{"compound": "rhombohedral Bi", "space_group": "R-3m", "system": "+1.5% uniaxial strain along [1-100]", "measured": "unstrained Bi (R-3m): smallest direct gap = 0.01 eV (0 K, L-point gap of a semimetal, indirect band overlap)", "method": "BEEF-vdW", "calculated band gap [eV]": 0.00}